At the optB86b-vdW level, L12 GaFe₃ (biaxially strained by +2% in the (001) plane) shows a lowest zone-center optical phonon frequency (negative if imaginary) of 173.7 cm^-1.

At the r2SCAN meta-GGA level, ZnCd₂SeTe₂ (space group No. 156) shows a lowest zone-center optical phonon frequency (negative if imaginary) of 27.22 cm^-1, an average κL at 300 K of 4.747 W/m·K, an in-plane (⊥ c) lattice thermal conductivity at 300 K of 4.895 W/m·K and a direction-averaged lattice contribution to the thermal conductivity at 300 K with every element isotopically pure of 4.822 W/m·K.

At the GGA-PBEsol level, the strontium nickel arsenide SrNi₂As₂ (space group No. 139) ((100) in-plane biaxial strain of +3%, no out-of-plane cell relaxation) shows a lowest zone-center optical phonon frequency (negative if imaginary) of -60.85 cm^-1.

At the PET-OMat-S (machine-learned potential) level, Ga₂In₂As₃Sb (space group No. 156) (biaxially strained by -1% in the (0001) plane) shows a lowest zone-center optical phonon frequency (negative if imaginary) of 29.20 cm^-1.

At the rVV10 level, VMo2TaS8 (space group Pmm2) shows a lowest zone-center optical phonon frequency (negative if imaginary) of 23.71 cm^-1.

According to PET-MAD-S 1.6 (machine-learned potential), the rubidium sodium barium fluoride Rb₂NaBaF₆ (space group No. 225) has a lowest zone-center optical phonon frequency (negative if imaginary) of -84.50 cm^-1.

At the MACE-MPA-0 (machine-learned potential) level, Cs₂SeSO₅ (space group No. 1) shows a lowest zone-center optical phonon frequency (negative if imaginary) of 34.97 cm^-1.

At the GGA-PBEsol level, AgCd2AlTe4 (space group I-42m) (+1.5% biaxial strain in the (001) plane) shows a lowest zone-center optical phonon frequency (negative if imaginary) of 33.28 cm^-1.